Simulation summary

Formula & Symmetry & Method & Remark & Result \\
\hline
Cu2 V3 & #69 & DFT (PBEsol) & doubtful: it relaxed to a cell whose proportions differ from the given one's by over 8% & volume of the unit cell 247.1 Å³; number of atoms in the cell 20 \\
Ga1 Mo1 Nb1 O7 & #8 & r2SCAN+rVV10 & - & unit-cell volume (Z = 6) 773.4 Å³ \\
Ni2 S1 Se2 Sn1 & #12 & DFT (r2SCAN) & - & unit cell volume (Z = 4) 442.4 Å³ \\
TaNbC2 & R-3m & DFT (PBE) & - & volume of the unit cell (hexagonal axes) 134.9 Å³; number of atoms in the cell 12; volume per atom 11.24 Å³ \\